Simulation summary

With r2SCAN+U, we obtain for CoU₆O₁₄ (cobalt uranium oxide) (No. 146) a total magnetic moment of 7.00 μB/formula unit.
Calculations on NbW₃Co₈ intermetallic (No. 115) with HISS (remark: another spin order may be lower) yield a total magnetic moment of 16.89 μB/formula unit.